Computed values

## PtPdGe2 (space group Pmc21)
DFT-PBEsol results
unit cell volume: 128.1 Å³
number of atoms in the cell: 8

## C$_5$Cl$_8$F$_4$N$_2$O (space group C2/c)
rVV10 results
cell volume: 1362 Å³
number of atoms in the cell: 80

## Al$_4$GaN$_5$ (space group R3m)
PET-OMat-S (machine-learned potential) results
cell volume V (hexagonal axes): 326.2 Å³
number of formula units Z: 3
volume per atom: 10.87 Å³

## MoZr$_6$Te$_2$ (space group P$\bar{6}$2m)
r2SCAN+rVV10 results
unit cell volume (Z = 1): 196.7 Å³

## Cr2P (space group P-62m)
DFT-r2SCAN results
unit cell volume (Z = 3): 118.7 Å³
volume per atom: 13.19 Å³

## GdAg2 (space group I4/mmm)
rVV10 results
volume of the unit cell (Z = 2): 135.7 Å³

## germanium diselenide (GeSe$_2$) (space group I$\bar{4}$2d)
DFT-r2SCAN results
unit cell volume (Z = 4): 338.4 Å³
volume per atom: 28.20 Å³

## Cd$_3$Li$_2$O$_4$ (space group R$\bar{3}$m)
DFT-r2SCAN results
unit cell volume (hexagonal axes, 27 atoms): 308.6 Å³

## IrNa$_2$Cs$_2$O$_4$ (space group C2/m)
DFT-r2SCAN results
unit cell volume (Z = 4): 657.0 Å³

## AuAg$_2$Sr$_3$ (space group Cmmm)
DFT-r2SCAN results
cell volume V (12 atoms): 346.0 Å³

## cubic iron(II,III) oxide
r2SCAN+rVV10 results
conventional cell volume: 578.5 Å³
number of formula units Z: 8
volume per atom: 10.33 Å³

## Mg3GaAs (space group Pm-3m)
DFT-r2SCAN results
volume of the conventional unit cell: 122.1 Å³
number of formula units Z: 1
volume per atom: 24.42 Å³